First-principles data

RhNiSr₃O₆ [R3̄c] by HSE06 hybrid DFT → hole effective mass along the heaviest direction 3.2 m_0, valence-band density-of-states effective mass 1.4 m_0, effective density of states in the valence band at 300 K 4.2e+19 cm^-3